LaCuTeSe (No. 14); r²SCAN+rVV10 shifted to the HSE06 gap; principal refractive index at 589 nm (17° from a): 3.61; n(589 nm) at 12° from c: 4.06; index of refraction for b-polarized light (589 nm): 4.07
Na₄In₃AlS₈ (No. 166); r²SCAN shifted to the HSE06 gap; ordinary refractive index at 589 nm: 2.46; refractive index at 589 nm for light polarized along c: 2.33
TaBr2Cl2 (Immm); r²SCAN+rVV10 shifted to the HSE06 gap; a-axis refractive index at 589 nm: 2.55; index of refraction for b-polarized light (589 nm): 2.38; refractive index at 589 nm for light polarized along c: 2.17
TlBS₃ (No. 9); r²SCAN shifted to the HSE06 gap; principal refractive index at 589 nm (3° from a): 2.48; index of refraction for b-polarized light (589 nm): 2.54; refractive index at 589 nm nearly normal to the ab plane: 2.70
MnAlPaO₅ (No. 15); r²SCAN+U shifted to the HSE06 gap; index of refraction for b-polarized light (589 nm): 2.21; n(589 nm) at 18° from c: 2.24; principal refractive index at 589 nm (28° from a): 2.29
FeVO₃ (No. 14); r²SCAN+U shifted to the HSE06 gap; refractive index at 589 nm nearly normal to the ab plane: 2.64; index of refraction for b-polarized light (589 nm): 2.74; principal refractive index at 589 nm (4° from a): 3.46
AgZrCl₆ (No. 12); r²SCAN+rVV10 shifted to the HSE06 gap; n(589 nm) at 51° from c: 1.69; principal refractive index at 589 nm (29° from a): 2.09; index of refraction for b-polarized light (589 nm): 2.62
zinc pyrovanadate (Zn₂V₂O₇) (No. 2); r²SCAN shifted to the HSE06 gap; principal refractive index at 589 nm (44° from b): 2.15; principal refractive index at 589 nm (26° from a): 2.26; principal refractive index at 589 nm (47° from b): 2.27
Cs2NiIrO6 (P-3m1); r²SCAN+U shifted to the HSE06 gap; ordinary refractive index at 589 nm: 2.36; refractive index at 589 nm for light polarized along c: 3.09
EuAg₂Te₂ (No. 164); r²SCAN+rVV10 shifted to the HSE06 gap; ordinary refractive index at 589 nm: 3.48; refractive index at 589 nm for light polarized along c: 3.17
MgZnSeS (No. 160); r²SCAN shifted to the HSE06 gap; ordinary refractive index at 589 nm: 2.33; refractive index at 589 nm for light polarized along c: 2.27
NaSiON (Pca21); r²SCAN shifted to the HSE06 gap; a-axis refractive index at 589 nm: 1.73; index of refraction for b-polarized light (589 nm): 1.71; refractive index at 589 nm for light polarized along c: 1.74
AgPb₄O₄Cl (No. 85); r²SCAN+rVV10 shifted to the HSE06 gap; ordinary refractive index at 589 nm: 2.42; refractive index at 589 nm for light polarized along c: 2.45
Ba₂Mg₂Sb₃ (No. 12); r²SCAN+rVV10 shifted to the HSE06 gap; principal refractive index at 589 nm (58° from a): 3.46; index of refraction for b-polarized light (589 nm): 3.52; n(589 nm) at 22° from c: 3.80
Ag₂FeF₅ (No. 71); r²SCAN+U shifted to the HSE06 gap; a-axis refractive index at 589 nm: 1.70; index of refraction for b-polarized light (589 nm): 1.76; refractive index at 589 nm for light polarized along c: 1.78
C₁₄H₁₂CoN₄O₅ (No. 12); r²SCAN+rVV10 shifted to the HSE06 gap; n(589 nm) at 22° from c: 1.58; index of refraction for b-polarized light (589 nm): 1.91; principal refractive index at 589 nm (29° from a): 2.33
TlTbTe₂ (No. 166); r²SCAN+rVV10 shifted to the HSE06 gap; ordinary refractive index at 589 nm: 3.41; refractive index at 589 nm for light polarized along c: 3.48
K₃TlIn₂Br₆ (No. 12); r²SCAN+rVV10 shifted to the HSE06 gap; index of refraction for b-polarized light (589 nm): 2.00; principal refractive index at 589 nm (49° from a): 2.00; n(589 nm) at 35° from c: 2.01
C₁₈H₁₂Br₂O₂ (No. 4); r²SCAN+rVV10 shifted to the HSE06 gap; principal refractive index at 589 nm (36° from a): 1.72; index of refraction for b-polarized light (589 nm): 2.30; n(589 nm) at 38° from c: 2.50
NaAmPO₄ (No. 156); r²SCAN shifted to the HSE06 gap; ordinary refractive index at 589 nm: 1.88; refractive index at 589 nm for light polarized along c: 1.91
SrInBi (No. 156); r²SCAN+rVV10 shifted to the HSE06 gap; ordinary refractive index at 589 nm: 4.63; refractive index at 589 nm for light polarized along c: 4.16
Mg₃Fe₃(PO₄)₄ (No. 1); r²SCAN+U shifted to the HSE06 gap; principal refractive index at 589 nm (26° from b): 1.62; n(589 nm) at 26° from c: 1.64; principal refractive index at 589 nm (37° from a): 1.65
CsLi₂BaBr₅ (No. 123); r²SCAN+rVV10 shifted to the HSE06 gap; ordinary refractive index at 589 nm: 1.79; refractive index at 589 nm for light polarized along c: 1.78
FrCa2Ta3O10 (P4/mmm); r²SCAN shifted to the HSE06 gap; ordinary refractive index at 589 nm: 1.98; refractive index at 589 nm for light polarized along c: 2.04
CaCu₃O(PO₄)₃ (No. 11); r²SCAN shifted to the HSE06 gap; index of refraction for b-polarized light (589 nm): 2.14; principal refractive index at 589 nm (30° from a): 1.69; n(589 nm) at 42° from c: 3.73
C₁₃H₉Cl₂NO₃S (No. 2); r²SCAN+rVV10 shifted to the HSE06 gap; n(589 nm) at 40° from c: 1.67; principal refractive index at 589 nm (47° from b): 1.85; principal refractive index at 589 nm (44° from a): 1.95
Na2Sc3Cl8 (Cm); r²SCAN shifted to the HSE06 gap; refractive index n at 589 nm for polarisation normal to (100): 1.80; index of refraction for b-polarized light (589 nm): 2.74; refractive index at 589 nm for light polarized along c: 2.97
FePaF₆ (No. 71); r²SCAN+U shifted to the HSE06 gap; a-axis refractive index at 589 nm: 1.44; index of refraction for b-polarized light (589 nm): 1.43; refractive index at 589 nm for light polarized along c: 1.44
Sr2CeTaO6 (P21/c); r²SCAN+U shifted to the HSE06 gap; refractive index at 589 nm nearly normal to the ab plane: 1.98; index of refraction for b-polarized light (589 nm): 1.99; principal refractive index at 589 nm (3° from a): 1.99
AgBiSe2 (Fdd2); r²SCAN+rVV10 shifted to the HSE06 gap; a-axis refractive index at 589 nm: 4.99; index of refraction for b-polarized light (589 nm): 5.30; refractive index at 589 nm for light polarized along c: 4.95
magnesium hydroxyfluoride (Mg(OH)F) (No. 62); r²SCAN shifted to the HSE06 gap; a-axis refractive index at 589 nm: 1.47; index of refraction for b-polarized light (589 nm): 1.47; refractive index at 589 nm for light polarized along c: 1.49
Sr₂VN₃ (No. 63); r²SCAN shifted to the HSE06 gap; a-axis refractive index at 589 nm: 2.77; index of refraction for b-polarized light (589 nm): 2.79; refractive index at 589 nm for light polarized along c: 3.13